Calculated properties

| Formula | Space group | Case | Theory | Result |
|---|---|---|---|---|
| MgO | Fm-3m | V_Mg–Sc_Mg pair | r2SCAN | ΔE relative to the closest pair (lowest found, q = -1, d = 4.21 Å) 0.25 eV |
| wurtzite ZnO | P63mc | Al on Zn's site next to Si on Zn's site | r2SCAN | ΔE relative to the closest pair (lowest found, q = +3, d = 4.56 Å) -0.48 eV |
| monoclinic ZrO2 | - | N_O–Ge_Zr pair | r2SCAN | ΔE relative to the closest pair (lowest found, q = -1, d = 4.63 Å) 0.30 eV; ΔE relative to the closest pair (lowest found, q = -1, d = 4.94 Å) 0.37 eV |
| 2H-MoS2 | P63/mmc | Cl on S's site next to Se on S's site | r2SCAN | ΔE relative to the closest pair (lowest found, q = +1, d = 4.44 Å) -0.03 eV; ΔE relative to the closest pair (lowest found, q = +1, d = 4.77 Å) 0.01 eV |